{"compound": "ordered WSi0.75Ge1.25", "space_group": "Imm2", "method": "DFT-PBEsol", "lowest q = 0 optical phonon frequency ν_opt (minus sign if imaginary) [cm⁻¹]": 122.3}